r2SCAN+U gives vanadium oxide (VO) (space group Cmcm) a volume of the conventional unit cell of 160.2 Å³ and a number of atoms in the cell of 16.
PBEsol predicts that open-framework Si (Si24) (space group Cmcm) has a volume of the conventional unit cell (24 atoms) of 519.6 Å³.
r2SCAN-L gives palladium silicide (Pd₂Si) (space group P6̄2m) a volume of the conventional unit cell of 129.7 Å³ and a number of formula units Z of 3.
r2SCAN+rVV10 gives the Rb-Ag-Bi compound Rb₃Ag₃Bi₂ (space group R3̄m) a volume of the conventional unit cell (hexagonal axes) of 811.7 Å³ and a number of formula units Z of 3.
r2SCAN predicts that the Pt-Zn-Al compound Pt₃Zn₂Al (space group P3̄m1) has a volume of the conventional unit cell of 85.38 Å³ and a number of formula units Z of 1.
PET-OMat-S (machine-learned potential) gives titanium gold indium carbide (Ti₄AuInC₂) (space group P6̄m2) a volume of the conventional unit cell (Z = 1) of 117.0 Å³ and a volume per atom of 14.62 Å³.
r2SCAN predicts that CsKPdI6 (space group F-43m) has a volume of the conventional unit cell (36 atoms) of 1796 Å³.
PBEsol predicts that Ta2O5 (space group I4/mmm) has a volume of the conventional unit cell (14 atoms) of 264.0 Å³ and a volume per atom of 18.86 Å³.